Computed values

r2SCAN run on BaNi₃As₂ [C2/m, no. 12] finished: electron occupation of the 5p subshell per barium atom = 6.0, occupied Ba 5p band centre relative to EF = -13.88 eV, electron occupation of the 3d subshell per nickel atom = 8.9, occupied Ni 3d band centre relative to EF = -1.95 eV, electron occupation of the 4s subshell per arsenic atom = 1.7, occupied As 4s band centre relative to EF = -11.73 eV
r²SCAN+rVV10 run on La₅InSe₈ [I4̄, no. 82] finished: cell volume per atom = 27.0 Å³/atom
HSE06 run on Sr₂La₄Mg₂RuO₁₂ [I4/mmm, no. 139] finished: computed Eg (one spin channel) = 1.73 eV
r²SCAN + SOC run on Ca₆ZrSe₈ [Fm3̄m, no. 225] finished: r²SCAN bandgap including SOC = 1.86 eV
PBEsol run on Co₂Ni₃Ag [P4/mmm, no. 123] finished: C13 = 164.3 GPa, C33 = 260.3 GPa, C44 = 110.3 GPa, largest single-site spin moment (m_max) = 1.746 Bohr magnetons, Voigt-Reuss-Hill Poisson ratio ν_VRH = 0.311, longitudinal sound velocity vl (polycrystalline) = 5.701 km/s
r2SCAN run on Sr2Zr7O16 [R-3] finished: shear modulus = 92 GPa, Young's modulus = 237 GPa
PET-OMAD-S (machine-learned potential) run on Ag₆Te₂Se₆BrCl [R3m, no. 160] finished: enthalpy of formation = -0.11 eV/atom
mBEEF run on K2GaAlO4 [I-4] finished: computed lowest direct bandgap = 4.616 eV
r2SCAN run on MoPt₂Ge₂Si [Pmc2₁, no. 26] finished: mean ε2 over 800–2500 nm (interband only, no Drude term) = 14
r²SCANh run on Cs₃KLi₂Sb₂ [Pm, no. 6] (remark: doubtful: it includes the strain energy of another functional's geometry) finished: enthalpy of mixing ΔH_mix from the Cmcm end members K₂LiSb and Cs₂LiSb = 10.06 meV/atom
r2SCAN run on ScTiTa₂C₄ [P2/m, no. 10] finished: optical dielectric constant (real part, 633 nm) = 10, imaginary part of the relative permittivity at 633 nm = 12
r2SCAN run on U₂Co₂Au₅Ge₄ [I4/mmm, no. 139] finished: enthalpy of formation = -0.25 eV/atom
r²SCAN+U run on AgCoIrO₆ [P3̄1c, no. 163] finished: density of states at the Fermi level = 0.46 per eV per atom
r2SCAN run on MgVAsO₆ [P3̄1c, no. 163] finished: enthalpy of formation = -2.14 eV/atom
PET-MAD-S 1.6 (machine-learned potential) run on SnGe₇C₄ [P3m1, no. 156], under uniaxial strain of +0.5% in the [112̄0] direction finished: lowest zone-center optical phonon frequency (negative if imaginary) = 51.35 1/cm
r²SCAN+rVV10 run on amorphous Si₀.₈₁Al₀.₁₂Y₀.₀₇O₀.₄₉N₀.₉₅ (remark: a learned potential made the glass; this method failed its lab check; its conductivities tend to be low) finished: thermal conductivity at 300 K from Allen-Feldman theory = 1.15 W/mK, 300 K thermal diffusivity = 0.562 mm²/s